DFT results

| formula | symmetry | theory | result |
|---|---|---|---|
| SrPtS2O | Cmcm | DFT (PBEsol) | cell volume V (20 atoms) 382.7 Å³; volume per atom 19.13 Å³ |
| Ti3NbCo8Al4 intermetallic | Pm-3m | MACE-MPA-0 (machine-learned potential) | cell volume V 201.0 Å³; number of formula units Z 1; volume per atom 12.56 Å³ |
| MoSSe | P-6m2 | PBE+D3(BJ) | unit cell volume 110.7 Å³; number of formula units Z 2 |
| TiMoPtAl3 intermetallic | Amm2 | DFT (PBEsol) | volume of the unit cell 178.4 Å³; number of formula units Z 2 |
| K3Lu3Se4S2 | C2/m | DFT (PBEsol) | unit cell volume (24 atoms) 632.7 Å³ |
| CsCuC2 | P4/mmm | rev-vdW-DF2 | volume of the unit cell (Z = 1) 113.3 Å³ |
| tantalum scandium sulfide TaScS2 | P-6m2 | PW91 | unit cell volume (4 atoms) 80.29 Å³; volume per atom 20.07 Å³ |
| SnO2 (tin dioxide) | P42/nmc | PET-OMAD-S+D3(BJ) (machine-learned potential) | unit cell volume (Z = 2) 67.26 Å³ |
| lithium silver fluoride LiAgF2 | R-3m | HSE06 hybrid DFT | cell volume V (hexagonal axes, Z = 3) 148.2 Å³ |
| Hf2TiFe intermetallic | Imm2 | r2SCAN meta-GGA | volume of the unit cell (Z = 2) 141.6 Å³; volume per atom 17.70 Å³ |
| InGaPAs | Pmm2 | PET-OMAD-S (machine-learned potential) | unit cell volume 191.8 Å³; number of formula units Z 2 |
| InAl4P4Sb | R3m | GFN1-xTB (tight binding) | cell volume (hexagonal axes, 30 atoms) 685.9 Å³; volume per atom 22.86 Å³ |
| Be4TeSe3 | Amm2 | DFT (PBEsol) | unit-cell volume 303.8 Å³; number of formula units Z 2 |
| barium calcium hafnium oxide BaCaHf2O6 | Amm2 | MACE-MPA-0 (machine-learned potential) | volume of the conventional unit cell 288.8 Å³; number of formula units Z 2; volume per atom 14.44 Å³ |
| GdZnGa intermetallic | P63/mmc | r2SCAN meta-GGA | volume of the conventional unit cell 122.6 Å³; number of atoms in the cell 6 |
| Te4As3PS2 | Cm | PET-OMAD-S+D3(BJ) (machine-learned potential) | unit cell volume (20 atoms) 453.1 Å³ |